Y4SeS4 [C2/m]; PET-MAD-S 1.6 (machine-learned potential); energy of formation: -2.33 eV/atom
monoclinic BaYBSe4 [P21/m]; r2SCAN+rVV10; electron density of states mass: 0.98 m_e; effective density of conduction states at 300 K: 2.4e+19 per cm³; distance to the next conduction band: 0.72 eV; hole mass: 0.65 m_e; hole density of states mass: 1.0 m_e; effective density of valence states at 300 K: 2.5e+19 per cm³
tetragonal Ba2Pt4AuAs3 [P-4m2]; r2SCAN meta-GGA; absorption of a small sphere in water (400 to 700 nm): 20 μm²/μm³; absorption of a small sphere in water (700 to 1350 nm): 8.3 μm²/μm³
Fd-3m LaNi2 (111)/F-43m AlSb (100) stack, fit 4; r2SCAN+rVV10; shortest distance across: 2.31 Å; interface dipole: -1.14 eV
orthorhombic ZnInNO(100) surface [Pca21], 14.7 Å film; DFT (PBEsol); surface energy: 1.16 J/m2
O_As substitutional defect at the interface between Au(001) and GaAs(001), 1.56×10¹⁴ per cm²; HSE06 hybrid DFT (remark: an idealized interface; the same calculation in r2SCAN failed its lab check on Si and Ge); energy relative to the main interface site (in place of As, in the interior of GaAs): 1.12 eV; energy relative to the main interface site (in place of As, in the fourth atomic layer of GaAs): 0.62 eV; energy relative to the main interface site (in place of As, in the second atomic layer of GaAs): 0.00 eV
monoclinic NaSr2Zr2TaN6 [C2/m]; HSE06 hybrid DFT; volume: 13.6 Å³/atom
monoclinic CsLaCoCl6 [C2]; r2SCAN+U+rVV10 shifted to the HSE06 gap; refractive index at long wavelengths: 1.66; electronic permittivity: 2.74; refractive index at 589 nm: 1.68; birefringence at long wavelengths: 0.024; birefringence at 589 nm: 0.027; Abbe number: 39
tetragonal SrLa2Te4 [I-42d]; r2SCAN+rVV10; bulk modulus: 48 GPa
tetragonal Ca5InSn4 [P4/mmm]; r2SCAN meta-GGA; width of hyperbolic range: 0.00 eV; mean interband ε2 from 800 to 2500 nm: 27
rhombohedral Y2Ir3Al [R-3m]; r2SCAN meta-GGA; field gradient Vzz (Y): 2.63 ×10²¹ V/m²; field gradient's asymmetry (Y): 0.00; field gradient Vzz (Al): -2.77 ×10²¹ V/m²; field gradient's asymmetry (Al): 0.00; quadrupole coupling size (Al): 9.80 MHz; highest NQR line (Al): 2.94 MHz
tetragonal Ba2Pt4ZnSb3 [P-4m2]; r2SCAN meta-GGA; density: 10.5 g/cm³
rhombohedral CdAl4Sb4S [R3m], electron transport; HSE06+SOC; Seebeck coefficient at 900 K (doping 1e+18 per cm³): -444 μV/K; Seebeck coefficient at 900 K (doping 1e+19 per cm³): -254 μV/K; Seebeck coefficient at 900 K (doping 1e+20 per cm³): -121 μV/K
Mg2GeO4 [Fd-3m], (110) surface, ending in half a plane of MgO2 over MgGeO2, from the bulk band edges; HSE06 hybrid DFT; surface electron affinity: 3.52 eV
tetragonal SrAg2Ga2 [I4/mmm]; r2SCAN meta-GGA; nearest neighbours (Ag–Ga): 2.64 Å; nearest neighbours (Sr–Ag): 3.43 Å
orthorhombic ZrSnF6 [Cmme]; r2SCAN+rVV10 shifted to the HSE06 gap; onset of direct absorption at 1 per μm: 5.35 eV; computed onset above band gap: 0.01 eV; onset of direct absorption at 10 per μm: 5.53 eV; direct absorption at 589 nm: 0.00 per μm; efficiency of an ideal solar cell 0.5 μm thick by direct absorption: 0.0 %